Calculated properties

GeBiSe$_3$ (R-3, rhombohedral) by HSE06+D3(BJ) → calculated VBM–CBM gap 0.69 eV
Y$_4$SnC$_2$S (P-6m2, hexagonal) by HSE06 hybrid DFT → calculated VBM–CBM gap 0.00 eV